Simulation summary

Q: What does LDA give for hexagonal MnCoGe₂ (P6/mmm, hexagonal) (remark: other calculations of this phase find no net moment)?
A: The total moment μ_tot is 1.47 μB per formula unit.